Calculated properties

compound; space group; system; theory; remark; result; expt.
barium metatantalate (BaTa₂O₆); Pmma; -; r2SCAN meta-GGA; has imaginary modes; "softest phonon mode frequency (negative if unstable) -102 cm⁻¹; highest lattice vibrational frequency 962 cm⁻¹; highest zone-center longitudinal optical phonon frequency 922 cm⁻¹"; -
chromium diantimonide (CrSb₂); C2/c; -; r2SCAN meta-GGA; -; "atomization energy per atom 2.79 eV/atom; density 6.42 g/cc"; CrSb2 (loellingite, Pnnm): density 7.24 g/cm³
Zn₄CdSe₄S; Imm2; sulfur vacancy (VS), at the defect's most favorable μ limit; r2SCAN with HSE06 band edges; further charges may be stable; "E_f(q = +2, EF = E_VBM) -0.62 eV; E_f(q = +1, EF = E_VBM) 0.62 eV; E_f(q = 0, EF = E_VBM) 1.17 eV"; -
InSb2Se3; C2/m; -; r2SCAN+rVV10; -; "density 5.78 g/cc; decomposition energy (negative if stable) 149 meV atom⁻¹; atomization energy per atom 2.98 eV/atom; electronic density of states at the Fermi level N(EF) 0.13 per eV per atom"; -